Simulation summary

K2U2O7 [P21/c] by r²SCAN => electronic contribution to the dielectric constant 3.78, refractive index (RI) 1.95, refractive index anisotropy (Δn) 0.307, reflectivity below the band gap 0.103, αel 21.2 Å³ per formula unit, ωLO,max 876 cm^-1
Er₃GaS₆ [Cmc2₁, No. 36] by HSE => electronic contribution to the dielectric constant 5.75, refractive index (RI) 2.40, refractive index anisotropy (Δn) 0.055, reflectivity below the band gap 0.169, αel 32.5 Å³ per formula unit
Ba₅(BO₃)₃(CN) [C222₁, No. 20] by r²SCAN => electronic contribution to the dielectric constant 3.08, ionic dielectric constant 8.63, refractive index (RI) 1.76, refractive index anisotropy (Δn) 0.027, reflectivity below the band gap 0.075, αel 30.3 Å³ per formula unit
Ba₂ScGaTe₅ [Cmc2₁, No. 36] by r²SCAN and r²SCAN+rVV10 => electronic contribution to the dielectric constant 8.01, ionic dielectric constant 7.12, refractive index (RI) 2.83, refractive index anisotropy (Δn) 0.233, reflectivity below the band gap 0.228, αel 51.5 Å³ per formula unit
Mg2TiSnO6 [R3] by HSE => electronic contribution to the dielectric constant 4.03, refractive index (RI) 2.01, refractive index anisotropy (Δn) 0.022, reflectivity below the band gap 0.112, αel 12.7 Å³ per formula unit
Ga₂I₃ [P2₁/c, No. 14] by r²SCAN and r²SCAN+rVV10 => electronic contribution to the dielectric constant 5.47, ionic dielectric constant 17.3, refractive index (RI) 2.34, refractive index anisotropy (Δn) 0.076, reflectivity below the band gap 0.161, αel 26.2 Å³ per formula unit
SrMn₄O₈ [C2/m, No. 12] by r²SCAN+U and HSE06 => electronic contribution to the dielectric constant 4.21, ionic dielectric constant 5.91, refractive index (RI) 2.05, refractive index anisotropy (Δn) 0.691, reflectivity below the band gap 0.119, αel 22.4 Å³ per formula unit
SrNb₂O₆ (strontium metaniobate) [C2/m, No. 12] by r²SCAN => electronic contribution to the dielectric constant 3.85, ionic dielectric constant 10.8, refractive index (RI) 1.96, refractive index anisotropy (Δn) 0.183, reflectivity below the band gap 0.106, αel 15.4 Å³ per formula unit
Bi₂Ti₂O₇ (bismuth pyrotitanate) [C2/m, No. 12] by HSE => electronic contribution to the dielectric constant 4.73, refractive index (RI) 2.17, refractive index anisotropy (Δn) 0.087, reflectivity below the band gap 0.137, αel 21.2 Å³ per formula unit
NiSb2O4 [P42/mbc] by r²SCAN+U and HSE06 => electronic contribution to the dielectric constant 4.53, ionic dielectric constant 4.96, refractive index (RI) 2.13, refractive index anisotropy (Δn) 0.058, reflectivity below the band gap 0.130, αel 13.7 Å³ per formula unit
Li₂CdSiO₄ [Pmn2₁, No. 31] by HSE => electronic contribution to the dielectric constant 2.93, refractive index (RI) 1.71, refractive index anisotropy (Δn) 0.064, reflectivity below the band gap 0.069, αel 8.17 Å³ per formula unit
ZnInAlF₆ [Imma, No. 74] by r²SCAN (remark: has imaginary modes) => electronic contribution to the dielectric constant 2.62, refractive index (RI) 1.62, refractive index anisotropy (Δn) 0.049, reflectivity below the band gap 0.056, αel 10.6 Å³ per formula unit, ωLO,max 688 cm^-1